When CaY2Cu2 [P4/mbm] is calculated with r2SCAN, the bare Drude plasma energy is 2.59 eV, the lowest bare plasma energy over all polarisations is 2.39 eV, the lowest plasmon energy ħω_pl is 12.02 eV, the Q_LSP (−ε′/ε″) at 633 nm is 0.92, the total solar absorptance of an opaque surface is 36 % and the luminous transmittance T_lum for a 10 nm thin film is 45 %.